DFT results

1. W0.75Cr0.25B in #141, randomly mixed alloy: r²SCAN enthalpy of mixing 7.4 meV/atom, regular-solution coefficient of the mixing energy 0.079 eV per shared site, D_calc 13.5 g/cc, volume expansion relative to Vegard's rule 1.6 %
2. As1 Ca1 in #189, +1% uniaxial strain along [0001], other dimensions held: r²SCAN E_strain 0.802 meV/atom, uniaxial stress (+ tensile, − compressive) 1.020 GPa